DFT results

With PBE+D3, we obtain for the magnesium cadmium zinc oxide MgCdZnO3 (space group P3m1) a volume of the unit cell (Z = 1) of 81.48 Å³ and a volume per atom of 13.58 Å³. With r2SCAN, we obtain for the Mg-Pd-In compound MgPdIn (space group Pnma) a unit-cell volume (Z = 4) of 222.6 Å³.